First-principles data

Task: estimate the r2SCAN, from the optical spectrum result for IrLa₄Se₃ (space group Cmmm).
Answer: Drude plasma frequency 2.39 eV

Task: estimate the r2SCAN, from the optical spectrum result for BCPdSc (space group P4/nmm).
Answer: Drude plasma frequency 3.17 eV

Task: estimate the r2SCAN, from the optical spectrum result for Mo₃N₄Ti (space group Pm-3m).
Answer: Drude plasma frequency 6.07 eV

Task: estimate the r2SCAN, from the optical spectrum result for Ni4Al3Ge (space group R3).
Answer: Drude plasma frequency 4.08 eV

Q: What does r2SCAN, from the optical spectrum give for GaSn₉ (space group I-4) (wavelength: 633, thickness: 10)?
A: The Drude plasma frequency is 3.29 eV.

Task: estimate the r2SCAN, from the optical spectrum result for Pt₂Sb₃Tl (space group Pm).
Answer: Drude plasma frequency 4.29 eV

Q: What does r2SCAN+rVV10, from the optical spectrum give for calcium diantimonide (space group C2/m)?
A: The Drude plasma frequency is 4.45 eV.

Task: estimate the PBEsol, from the optical spectrum result for Ca3GeN (space group Pm-3m) (wavelength: 633, thickness: 10).
Answer: Drude plasma frequency 2.86 eV